r2SCAN+rVV10 predicts that HgBeO2 (space group I-4m2, tetragonal) has a cell volume V of 95.28 Å³ and a number of formula units Z of 2. optB88-vdW gives Cs2Ta2W9S22 (space group Amm2, orthorhombic) a cell volume V of 1770 Å³ and a number of formula units Z of 2. DFT (PBEsol) predicts that Cu3Si (space group Pm-3m) has a cell volume V of 46.16 Å³ and a number of atoms in the cell of 4. DFT (PBEsol) predicts that Sc4Se5S (space group Pm) has a volume of the conventional unit cell (10 atoms) of 232.8 Å³. r2SCAN+rVV10 predicts that Ga2SbP (space group P-4m2, tetragonal) has a unit-cell volume (4 atoms) of 96.08 Å³. DFT (PBEsol) gives SrMgAg (space group Pnma) a cell volume V of 322.0 Å³ and a number of atoms in the cell of 12. HISS predicts that Sc2TiN2 (space group Immm, orthorhombic) has a unit cell volume of 127.9 Å³, a number of formula units Z of 2 and a volume per atom of 12.79 Å³. r2SCAN meta-GGA predicts that ScZrPt2 (space group Fm-3m, cubic) has a cell volume V (Z = 4) of 291.8 Å³. r2SCAN+rVV10 predicts that KH4ClF4 (space group R3, rhombohedral) has a unit-cell volume (hexagonal axes) of 444.0 Å³ and a number of atoms in the cell of 30. r2SCAN+rVV10 predicts that Ca2La4As3N2 (space group I4/mmm, tetragonal) has a unit cell volume (22 atoms) of 564.7 Å³. r2SCAN+U+rVV10 predicts that Mn2WBr7 (space group C2/m, monoclinic) has a volume of the unit cell of 1144 Å³, a number of atoms in the cell of 40 and a volume per atom of 28.60 Å³. HSE06 hybrid DFT gives TaAu4 (space group I4/mmm, tetragonal) a conventional cell volume (Z = 2) of 174.7 Å³.